Simulation summary

| formula | symmetry | case | method | absolute Seebeck coefficient S(T = 900 K) at doping level N = 1e+18 cm⁻³ [μV K⁻¹] | absolute Seebeck coefficient S(T = 900 K) at doping level N = 1e+19 cm⁻³ [μV K⁻¹] | absolute Seebeck coefficient S(T = 900 K) at doping level N = 1e+20 cm⁻³ [μV K⁻¹] | absolute Seebeck coefficient S(T = 900 K) at doping level N = 1e+21 cm⁻³ [μV K⁻¹] |
|---|---|---|---|---|---|---|---|
| hexagonal yttrium oxide | P-3m1 | p-type conduction | HSE06+SOC | 782 | 584 | 391 | 223 |